DFT-PBEsol predicts that monoclinic W-Nb compound WNb (P21/m) has a cell volume V of 65.77 Å³, a number of formula units Z of 2 and a volume per atom of 16.44 Å³. r²SCAN+D4 gives monoclinic N5S5Cl (C2/c) a cell volume V of 805.6 Å³, a number of atoms in the cell of 44 and a volume per atom of 18.31 Å³. MACE-MPA-0 (machine-learned potential) gives Co2PtPd (Pmmm) a cell volume V of 53.95 Å³ and a number of atoms in the cell of 4. DFT (LDA) predicts that orthorhombic SnGeSi6 (Pmm2) has a cell volume V of 170.1 Å³ and a number of formula units Z of 1. vdW-DF-cx gives rhombohedral lead zirconium titanium oxide (Pb2ZrTiO6) (R3m) a cell volume V (hexagonal axes, 30 atoms) of 400.6 Å³. DFT (r2SCAN) gives tetragonal Zr-Fe-Al compound Zr5FeAl2 (I4/mcm) a cell volume V of 645.4 Å³ and a number of atoms in the cell of 32. rVV10 predicts that triclinic CoSb2F12 (P-1) has a cell volume V of 201.5 Å³, a number of formula units Z of 1 and a volume per atom of 13.44 Å³. rev-vdW-DF2 gives hexagonal tantalum tungsten telluride (TaWTe4) (P-6m2) a cell volume V (6 atoms) of 157.1 Å³. PET-OMAD-S (machine-learned potential) gives monoclinic TaW3CN3 (Cm) a cell volume V of 194.8 Å³, a number of atoms in the cell of 16 and a volume per atom of 12.17 Å³. DFT-PBEsol predicts that epsilon-Cu3Sn (Pmmn) has a cell volume V (Z = 2) of 110.8 Å³. hybrid DFT (HSE06) predicts that monoclinic neodymium gallium telluride (Nd3GaTe2) (C2/m) has a cell volume V of 744.7 Å³ and a number of formula units Z of 4. DFT (r2SCAN) gives Sr3IrC4 (C2/m) a cell volume V (Z = 2) of 302.1 Å³ and a volume per atom of 18.88 Å³. r²SCAN+rVV10 predicts that triclinic barium beryllium aluminum iodide (BaBeAlI7) (P1) has a cell volume V of 417.8 Å³, a number of formula units Z of 1 and a volume per atom of 41.78 Å³. DFT (r2SCAN) gives monoclinic Ta2NbV3AsP5 (Cm) a cell volume V of 355.8 Å³, a number of formula units Z of 2 and a volume per atom of 14.82 Å³. r²SCAN+U predicts that orthorhombic barium copper iron oxide (Ba2CuFeO5) (Pmc21) has a cell volume V of 253.8 Å³ and a number of formula units Z of 2. DFT (r2SCAN) gives orthorhombic niobium selenide (NbSe4) (Pccm) a cell volume V of 303.9 Å³, a number of atoms in the cell of 10 and a volume per atom of 30.39 Å³. r²SCAN+rVV10 gives monoclinic aluminum hafnium sulfide (Al4Hf3S12) (C2/m) a cell volume V (Z = 2) of 855.4 Å³ and a volume per atom of 22.51 Å³. hybrid DFT (HSE06) predicts that tetragonal beryllium phosphide (BeP2) (P41212) has a cell volume V (24 atoms) of 390.8 Å³. DFT (r2SCAN) gives orthorhombic Hf-Zr-Ti-Au compound Hf3Zr2TiAu6 (Cmm2) a cell volume V (24 atoms) of 458.7 Å³. r²SCANh gives orthorhombic zinc hafnium tungsten oxide (ZnHfWO6) (Pbcn) a cell volume V (36 atoms) of 410.0 Å³. r²SCAN+rVV10 gives rhombohedral tin sulfide (Sn3S4) (R-3m) a cell volume V (hexagonal axes, 21 atoms) of 493.1 Å³. DFT (r2SCAN) predicts that tetragonal La-Y-In compound La9YIn2 (P4/mmm) has a cell volume V of 411.1 Å³ and a number of atoms in the cell of 12. PET-MAD-S 1.6 (machine-learned potential) predicts that orthorhombic tungsten molybdenum oxide (W2MoO9) (Cmmm) has a cell volume V (Z = 2) of 357.5 Å³. vdW-DF3-opt1 predicts that rhombohedral Li3VS3Se (R3m) has a cell volume V (hexagonal axes) of 610.4 Å³ and a number of formula units Z of 3. DFT-PBEsol gives cubic CaTaSbO6 (F-43m) a cell volume V (Z = 4) of 480.6 Å³. HSE12s gives orthorhombic Hg4S3Te (Amm2) a cell volume V (16 atoms) of 450.1 Å³ and a volume per atom of 28.13 Å³. DFT (r2SCAN) gives rhombohedral scandium indium telluride (ScInTe2) (R-3m) a cell volume V (hexagonal axes, Z = 3) of 370.1 Å³ and a volume per atom of 30.84 Å³. DFT (LDA) gives monoclinic La3Y3InGa2Ge3 (C2) a cell volume V (Z = 2) of 592.2 Å³. DFT (r2SCAN) predicts that orthorhombic Sn2Si3CGe4 (Imm2) has a cell volume V (20 atoms) of 427.6 Å³. DFT (r2SCAN) gives Ta3Fe3N (Fd-3m) a cell volume V (112 atoms) of 1476 Å³ and a volume per atom of 13.18 Å³. r²SCAN+rVV10 predicts that orthorhombic cesium potassium lead chloride (CsK2PbCl5) (Immm) has a cell volume V of 630.9 Å³ and a number of formula units Z of 2. TPSSh gives monoclinic La2In2TeSe3 (Pm) a cell volume V (8 atoms) of 220.0 Å³.